Computed values

According to r²SCAN+SOC, MgNi9Ge2 (P4/mmm, tetragonal) has a spin magnetisation of 0.19 T. According to r²SCAN+SOC, Rb3CuF5 (P4/mbm, tetragonal) has a spin magnetisation of 0.07 T. At the r²SCAN+SOC level, ScZrCo4 (F-43m) shows a spin magnetisation of 0.54 T. According to r²SCAN+SOC, Sc4Co2Ga5 (P2/m) has a spin magnetisation of 0.07 T.